crystal, space group, functional, electronic density of states near the Fermi level (within about 0.4 eV) [states/eV per atom]
YSc3Al4Ge4, "Cm, No. 8", HSE06, 0.263